Task: estimate the r²SCAN+rVV10 result for monoclinic I5 Ra5 Si1 (C2/m).
Answer: ΔH_f -1.5 eV atom⁻¹

Task: estimate the r2SCAN result for BaZn2O3 (Cmc21).
Answer: ΔH_f -2.0 eV atom⁻¹